Formula, Space group, Functional, "Volume of the unit cell (hexagonal axes, Z = 3) [Å³]", Volume per atom [Å³]
Ti3AgTe6, R-3, PET-OMAD-S (machine-learned potential), 755.8, 25.19